First-principles data

(110)-oriented BaMg2PtAg surface [No. 107], top layer 2 Mg, then BaPtAg and, on the other side, top layer BaPtAg, then 2 Mg by r2SCAN -> γ_avg 0.79 J/m², mean tensile surface stress τ (in-plane average) 0.4 N/m
(001)-oriented Sc3RhC4 surface [No. 12], top layer 2 C, then 2 Sc, 2 C and Rh and, on the other side, top layer Rh, then Sc by r2SCAN -> γ_avg 1.86 J/m², mean tensile surface stress τ (in-plane average) 0.0 N/m